Calculations on orthorhombic Pb$_2$Zn$_3$PdHf$_{10}$ (Amm2, orthorhombic) with r²SCAN+rVV10 yield a unit-cell volume of 666.6 Å³ and a number of formula units Z of 2.
With r2SCAN meta-GGA, we obtain for orthorhombic TaGaMg$_2$N$_4$ (Pmn2$_1$, orthorhombic) a unit-cell volume (Z = 2) of 202.2 Å³.